| Formula | Method | Remark | κ_AF at room temperature [W/(m·K)] | Thermal diffusivity at room temperature [mm²/s] |
|---|---|---|---|---|
| a-Si-Y-O (cation ratio Si:Y = 90:10) | r2SCAN+rVV10 | a learned potential made the glass; the cells have voids; this method failed its lab check; its conductivities tend to be low | 0.855 | 0.492 |
| a-Ge-Se-As (45 at.% Se and 8 at.% As, balance Ge) | r2SCAN+rVV10 | a learned potential made the glass; this method failed its lab check; its conductivities tend to be low | 0.211 | 0.141 |
| amorphous zinc tin gallium oxide (Zn0.41Sn0.32Ga0.27O1.455) | r2SCAN+rVV10 | a learned potential made the glass; this method failed its lab check; its conductivities tend to be low | 0.783 | 0.303 |
| amorphous titanium tantalum zirconium oxide (Ti0.71Ta0.16Zr0.13O2.08) | r2SCAN+rVV10 | a learned potential made the glass; this method failed its lab check; its conductivities tend to be low | 1.01 | 0.398 |